DFT results

Q: What does r2SCAN meta-GGA give for CuRuHf2 (Fm-3m, no. 225)?
A: The frequency of the lowest Γ-point optical mode (negative values denote imaginary frequencies) is 118.8 cm^-1.

Q: What does SevenNet-0 (machine-learned potential) give for AuNiTi2 (P4mm, no. 99)?
A: The elastic stiffness constant C44 is 40.09 GPa, the Poisson's ratio (Hill) is 0.419, the aggregate compressional wave velocity VP is 4.291 km s⁻¹, the S-wave velocity of the polycrystalline material is 1.599 km s⁻¹ and the θD from the mean sound velocity is 217.8 K.

Q: What does r2SCAN with HSE06 band edges give for barium incorporated on the rubidium sublattice (Ba_Rb) in Rb2WO4 (dirubidium tungstate) (C2/m, no. 12) (site 4i at 0.01 0 0.24) (remark: further charges may be stable)?
A: The emission FWHM at room temperature for hole capture in charge state 0 is 0.77 eV.

Q: What does DFT (PBEsol) give for MgS2 (R-3m, no. 166) (remark: doubtful: it relaxed to a cell whose proportions differ from the given one's by over 8%)?
A: The average ε∞ is 6.396 and the n∞ (orientational average) is 2.529.

Q: What does r2SCAN with HSE06 band edges give for interstitial O in Bi4Ta2O11 (P-1) (in the growth that favours it most) (remark: further charges may be stable)?
A: The defect formation energy ΔHD,q (q = +2, EF = EV) is 0.70 eV, the defect formation energy ΔHD,q (q = 0, EF = EV) is 2.77 eV, the defect formation energy ΔHD,q (q = -1, EF = EV) is 3.49 eV and the defect formation energy ΔHD,q (q = -2, EF = EV) is 4.58 eV.

Task: estimate the HSE06 hybrid DFT result for Fe8CoZn3O16 (P-4m2, no. 115).
Answer: high-frequency dielectric constant 4.83, refractive index 2.20, refractive index anisotropy (Δn) 0.011, electronic zero-frequency reflectivity R(0) 0.140 and electronic part of the polarisability (αel) 40.4 Å³ per formula unit

Q: What does r2SCAN meta-GGA give for Ga2BaB2O7 (Cmcm, no. 63) (at 300 K)?
A: The 50% quantile of the κL-weighted phonon frequency distribution for a 100 nm grain size is 70 cm^-1 and the 90% quantile of the κL-weighted phonon frequency distribution for a 100 nm grain size is 242 cm^-1.

Task: estimate the r2SCAN+U+rVV10 result for Cs3LiCr2Br9 (P-3m1).
Answer: E_f -1.53 eV atom⁻¹

Q: What does r2SCAN meta-GGA give for Hf2ZrPd4Sb4 (I-42m)?
A: The mean Bader basin volume V_Bader of Hf is 14.9 Å3, the mean Bader basin volume V_Bader of Zr is 15.1 Å3, the mean Bader basin volume V_Bader of Pd is 22.5 Å3 and the mean Bader basin volume V_Bader of Sb is 28.7 Å3.

Q: What does r2SCAN+U give for FeNbO4 (ferric niobate) (C2/m, no. 12)?
A: The mean Bader basin volume V_Bader of Fe is 7.8 Å3, the mean Bader basin volume V_Bader of Nb is 9.5 Å3 and the mean Bader basin volume V_Bader of O is 14.6 Å3.

Q: What does r2SCAN+rVV10 give for ZnCdSe2(101) surface (I-42d, no. 122) (terminated by half a layer of Se, with Zn beneath)?
A: The calculated surface band gap is 0.55 eV.

Q: What does r2SCAN meta-GGA give for TiSc5N6 (C2/m, no. 12)?
A: The E_f is -2.15 eV atom⁻¹.

Q: What does r2SCAN meta-GGA give for AuAgF6 (P312, no. 149) (at 300 K)?
A: The lattice thermal conductivity is 1.3 W/(m K), the lattice thermal conductivity without isotope scattering is 1.3 W/(m K), the phonon thermal conductivity for a grain size of 100 nm is 1.2 W/(m K), the thermal diffusivity due to phonons is 0.54 mm²/s, the CV per unit volume is 2.43 MJ/(m³ K) and the anharmonic linewidth/frequency (heat-capacity-weighted, %) is 5.9.

Q: What does HSE06+SOC give for holes in InSb2Se (C2/m, no. 12)?
A: The maximum PF/τ at room temperature is 6.5 ×10¹⁰ W/(m K² s), the maximum PF/τ at 600 K is 16 ×10¹⁰ W/(m K² s) and the maximum PF/τ at 900 K is 26 ×10¹⁰ W/(m K² s).

Task: estimate the r2SCAN meta-GGA result for MgAl2SiC3 (Pnma).
Answer: E_f -0.18 eV atom⁻¹

Task: estimate the r2SCAN+U result for Ni2Te3O7(SeO3) (Pnma).
Answer: atomic volume 14.1 Å^3/atom

Q: What does derived from HSE06, and from the study of self-trapping (r2SCAN, with the carrier's self-interaction removed), with any spin-orbit correction give for Hf2BiNaO6 (R3, no. 146)?
A: The calculated band gap (including any spin-orbit correction) minus the self-trapped hole level depth is 2.49 eV.

Q: What does r2SCAN meta-GGA give for a-Fe72B16Zr12 (remark: a learned potential made the glass)?
A: The density ρ is 7.27 g/cc.

Task: estimate the r2SCAN meta-GGA result for Mg4SnGe (P4/mmm).
Answer: closest Mg–Ge contact distance 2.81 Å and closest Mg–Sn contact distance 2.88 Å

Q: What does r2SCAN meta-GGA give for Au3BiO6 (C2/m, no. 12)?
A: The bismuth 6s occupation number per atom is 1.9, the mean energy of the filled bismuth 6s states measured from the valence band edge is -9.08 eV, the bismuth 6p occupation number per atom is 1.2, the mean energy of the filled bismuth 6p states measured from the valence band edge is -4.50 eV, the gold 5d occupation number per atom is 8.8 and the mean energy of the filled gold 5d states measured from the valence band edge is -4.61 eV.

Q: What does r2SCAN+U shifted to the HSE06 gap give for NiMg3O4 (Pm-3m, no. 221)?
A: The energy at which direct absorption first reaches 10 per micrometre is 5.48 eV, the direct absorption coefficient at 589 nm is 0.00 per μm and the maximum theoretical PV efficiency for a 0.5-micrometer-thick absorber (direct absorption only) is 0.0 %.

Task: estimate the r2SCAN meta-GGA result for Sn2Zn2AsP3(010) surface (C2, no. 5).
Answer: surface energy σ 0.87 J m-2

Task: estimate the r2SCAN+U result for MnCoNd2O6 (P21/c, no. 14).
Answer: closest Mn–O contact distance 1.91 Å, closest Co–O contact distance 2.05 Å and closest Nd–O contact distance 2.37 Å

Q: What does DFT-LDA give for Al2Ga3InSb6 (Pmm2, no. 25)?
A: The calculated smallest direct gap is 0.215 eV.

Task: estimate the r2SCAN+SOC result for alpha-Al2BaGe2 (remark: The undoped crystal's own electrons and holes change the coefficient by 10 μV/K or more up to 10²⁰ per cm³ at 300 K, up to 10²⁰ at 600 K and up to 10²⁰ at 900 K, and the second set's often at heavier doping and lower temperature too. Those values, of which some even have their sign reversed, hang on the overlap, and on giving electrons and holes the same relaxation time. r2SCAN can close a real gap. HSE06 gives these bands no gap).
Answer: thermopower of the undoped material at room temperature assuming DOS-proportional scattering -34 uV/K, thermopower of the undoped material at 600 K assuming DOS-proportional scattering -52 uV/K and thermopower of the undoped material at 900 K assuming DOS-proportional scattering -56 uV/K

Task: estimate the r2SCAN meta-GGA result for Au2Sr (Imma, no. 74).
Answer: ε1 at 633 nm 2.4 and optical dielectric constant (imaginary part, 633 nm) 13

Q: What does DFT (PBEsol) give for Pd3O8 (R-3, no. 148) (on the lattice of Ni3O8)?
A: The average DOS within approximately ±0.4 eV of the Fermi level is 0.510 states/eV per atom.

Q: What does r2SCAN meta-GGA give for RuTiTe (F-43m, no. 216)?
A: The maximum squared thickness-shear coupling factor is 13.4 %, the maximum effective transverse piezoelectric coefficient e31,f is 1.93 C/m2 and the (e31,f²/ε)_max is 13.4 GPa.

Q: What does r2SCAN+rVV10 with HSE06 band edges give for Ge on In's site in CdIn2GeAs4 (I-42m) (in the growth that favours it most)?
A: The defect formation energy ΔHD,q (q = +1, EF = EV) is -0.15 eV and the defect formation energy ΔHD,q (q = 0, EF = EV) is 0.31 eV.

Q: What does r2SCAN meta-GGA give for SnCo8Sc3 (R3m, no. 160)?
A: The E_f is -0.23 eV atom⁻¹.

Q: What does HSE06 hybrid DFT give for B1 cadmium monoxide (-2.25% biaxial strain in the (110) plane, other dimensions held)?
A: The calculated band gap is 0.97 eV.
In experiments on unstrained CdO (Fm-3m), the optical gap is 2.1 eV (mostly optical data, may exceed electronic gap).

Q: What does HSEsol give for ZnPt6Sc (P4/mmm, no. 123)?
A: The calculated band gap is 0.00 eV.